DFT results

crystal & symmetry & case & method & remark & result \\
\hline
YScIn$_2$N$_4$ & Pmm2, No. 25 & ε_[001] = -2%, uniaxial & DD-RSH-CAM & - & calculated smallest direct gap 2.783 eV \\
melt-quenched amorphous IGTO (Ga:In:Sn = 46:35:19) & - & - & r²SCAN+rVV10 & a learned potential made the glass; this method failed its lab check; its conductivities tend to be low & Allen-Feldman thermal conductivity (600 K) 0.894 W/(m K) \\
La$_3$ZnSn & C2/m, No. 12 & - & r2SCAN & - & energy of formation -0.49 eV per atom \\
CsRb$_5$Te$_3$ & Pnma, No. 62 & - & PBEsol & - & calculated band gap 1.64 eV \\